| Compound | Space group | Functional | Remark | Result |
|---|---|---|---|---|
| In6PN2Sb3 | Cm, #8 | hybrid DFT (HSE06) | - | unit-cell volume (Z = 2) 631.2 Å³ |
| copper indium telluride | Pmn2_1, #31 | PET-OMat-S (machine-learned potential) | - | unit-cell volume 250.3 Å³; number of formula units Z 2; volume per atom 31.29 Å³ |
| LuAP | R32, #155 | MACE-MPA-0 (machine-learned potential) | - | unit-cell volume (hexagonal axes) 333.7 Å³; number of formula units Z 6; volume per atom 11.12 Å³ |
| Cu2RhSn | F-43m, #216 | DFT (r2SCAN) | - | unit-cell volume (16 atoms) 230.1 Å³ |
| HfFe4As2 | P4_2/mnm, #136 | DFT (r2SCAN) | - | unit-cell volume 194.6 Å³; number of atoms in the cell 14 |
| Heusler Co2MnSb | - | DFT-PBEsol | - | unit-cell volume (16 atoms) 208.5 Å³ |
| MgYNi4 | F-43m, #216 | DFT (r2SCAN) | - | unit-cell volume (24 atoms) 334.4 Å³ |
| cesium silver bismuth chloride double perovskite | - | DFT (r2SCAN) | - | unit-cell volume (40 atoms) 1263 Å³ |
| ScAgSn | Amm2, #38 | DFT (r2SCAN) | - | unit-cell volume (6 atoms) 125.4 Å³ |
| KIrCl4F2 | C2/c | DFT (r2SCAN) | - | unit-cell volume 821.8 Å³; number of atoms in the cell 32; volume per atom 25.68 Å³ |
| sphalerite-type cadmium telluride | - | DFT-PBE | - | unit-cell volume (8 atoms) 290.1 Å³ |
| rock salt vanadium carbide | Fm-3m, #225 | DFT-PBEsol | - | unit-cell volume 69.72 Å³; number of atoms in the cell 8 |
| Ru3Ge4 | C2/m, #12 | DFT-PBEsol | - | unit-cell volume 224.9 Å³; number of formula units Z 2 |
| Ca3SnS4 | P4/mmm | PET-OMat-S (machine-learned potential) | - | unit-cell volume 191.0 Å³; number of formula units Z 1 |
| ZrSiC2 | R3m, #160 | DFT-PBEsol | - | unit-cell volume (hexagonal axes) 315.2 Å³; number of formula units Z 6 |
| HfZr3GaSi | C2, #5 | DFT-PBEsol | - | unit-cell volume 229.4 Å³; number of formula units Z 2 |
| In3AlP2As2 | Amm2, #38 | DFT (r2SCAN) | - | unit-cell volume 409.9 Å³; number of formula units Z 2 |
| ZrMoSe4 | P2/m | rVV10 | - | unit-cell volume 139.1 Å³; number of atoms in the cell 6 |
| Cr10FeCo | I4/mmm, #139 | SevenNet-0 (machine-learned potential) | - | unit-cell volume 279.4 Å³; number of formula units Z 2; volume per atom 11.64 Å³ |
| Si39BC39As | Cm, #8 | DFT (r2SCAN) | - | unit-cell volume (Z = 2) 1669 Å³ |
| dhcp palladium | - | MEAM (force field) | - | unit-cell volume (4 atoms) 58.87 Å³ |
| Sc2ZrN2 | Immm | hybrid DFT (HSE06) | - | unit-cell volume 140.5 Å³; number of atoms in the cell 10; volume per atom 14.05 Å³ |
| CuNiMnO4 | Imma, #74 | r2SCAN+U | - | unit-cell volume (Z = 4) 282.2 Å³; volume per atom 10.08 Å³ |
| K2CeI5Br | Cm, #8 | MACE-MPA-0+D3(BJ) (machine-learned potential) | - | unit-cell volume (18 atoms) 744.9 Å³ |
| Lu2PSe | I4_1/amd, #141 | r2SCAN+rVV10 | - | unit-cell volume 340.5 Å³; number of atoms in the cell 16 |
| CsV3Sn4Sb | P6/mmm, #191 | DFT (r2SCAN) | - | unit-cell volume 253.8 Å³; number of atoms in the cell 9; volume per atom 28.20 Å³ |
| Mo2Ge | P-3m1, #164 | DFT (LDA) | - | unit-cell volume 44.63 Å³; number of formula units Z 1; volume per atom 14.88 Å³ |
| CuCr2Se4 | Fd-3m, #227 | PET-OMat-S (machine-learned potential) | - | unit-cell volume (Z = 8) 1123 Å³ |
| ScAl2Si | P4/mmm, #123 | DFT (r2SCAN) | - | unit-cell volume 65.72 Å³; number of atoms in the cell 4 |
| ThAu2 | P6/mmm | DFT (r2SCAN) | - | unit-cell volume (3 atoms) 68.19 Å³ |
| silver carbonate | C2/m, #12 | PET-MAD-S 1.6+D3(BJ) (machine-learned potential) | doubtful: it relaxed to a cell whose proportions differ from the given one's by over 8% | unit-cell volume (Z = 4) 297.5 Å³; volume per atom 12.40 Å³ |
| Mg2SiSe4 | I-4, #82 | r2SCAN+rVV10 | - | unit-cell volume 352.4 Å³; number of atoms in the cell 14 |